Compound  Symmetry  Case  Method  Remark  Result
Na₂Mg(SO₃)₂·2H₂O  P-1  n-type carriers  r²SCAN + spin-orbit coupling  -  highest power factor over relaxation time (300 K) 6.1 ×10¹⁰ W/(m K² s); highest power factor over relaxation time (600 K) 16 ×10¹⁰ W/(m K² s); highest power factor over relaxation time (900 K) 21 ×10¹⁰ W/(m K² s)
Ge3 Se2 Te1  P3m1  -  r²SCAN+rVV10  -  calculated band gap 0.53 eV
R-3m TlBiS2(0001) on F-43m InP(111)A, fit 2  -  -  r²SCAN+rVV10  -  work of separation 0.412 J/m²; shortest distance across 2.74 Å; interface dipole -0.587 eV
amorphous Zr84Ti11Hf5 oxide  -  -  r2SCAN  a learned potential made the glass  static dielectric constant 22.109